Computed values

Crystal; Symmetry; Theory; Remark; Result
TbYGeBr2; P3m1; hybrid DFT (HSE06); 4f levels left out; calculated smallest valence-to-conduction band separation at the same k-point 0.91 eV
GdAcV2O8; I-4m2; DFT (r2SCAN); -; enthalpy of formation -3.24 eV per atom